- rhombohedral GaAsP2Se6 (R3): r²SCAN+rVV10 calculated band gap 0.7 eV
- rhombohedral CdCaC2O6 (R-3), constrained to the CaMgC2O6 lattice: PBE0@PBE calculated band gap 6.9 eV
- tetragonal lithium copper phosphide (Li6Cu4P5) (I-4): DFT (PBEsol) calculated band gap 0.0 eV
- monoclinic copper rhenium oxide (CuReO4) (C2/c): hybrid DFT (HSE06) calculated band gap 1.1 eV
- rhombohedral lutetium indium selenide (LuInSe2) (R-3m): hybrid DFT (HSE06) calculated band gap 1.0 eV
- monoclinic MgBaAs2O7 (P2_1/c): hybrid DFT (HSE06) calculated band gap 5.7 eV
- tetragonal sodium magnesium germanide (NaMgGe) (P4/nmm): optB88-vdW calculated band gap 0.0 eV
- cubic cesium selenide (Cs2Se) (Fm-3m): hybrid DFT (HSE06) calculated band gap 2.6 eV
- cubic intermetallic LiAg2Cd(110) (Fm-3m), 9.4 Å thick: DFT (PBE) calculated band gap 0.0 eV
- α-CrCdO4: DFT (r2SCAN) calculated band gap 2.5 eV
- zinc blende BeTe, under biaxial strain of +1.5% in the (001) plane: GW (G0W0@PBE) calculated band gap 2.6 eV; vs experimental value: unstrained BeTe (F-43m): band gap = 2.8 eV (indirect)
- trigonal sodium silver titanium fluoride (NaAgTiF6) (P312): hybrid DFT (HSE06) calculated band gap 4.3 eV